Computed values

r2SCAN meta-GGA gives WNi2RhPt [P21/m, monoclinic] an electric field gradient V_zz at W of -2.70 ×10²¹ V/m² and an electric field gradient V_zz at Rh of -2.45 ×10²¹ V/m².

r2SCAN+U gives Cs2MnV2O6Br2 [Cmm2, orthorhombic] an electric field gradient V_zz at Cs of 4.70 ×10²¹ V/m², a cesium electric field gradient (EFG) asymmetry parameter of 0.19, a Cs quadrupolar coupling constant C_Q (absolute value) of 0.390 MHz, a highest zero-field quadrupole resonance frequency of the Cs nuclei of 0.083 MHz, an electric field gradient V_zz at Mn of -8.84 ×10²¹ V/m² and a manganese electric field gradient (EFG) asymmetry parameter of 0.24.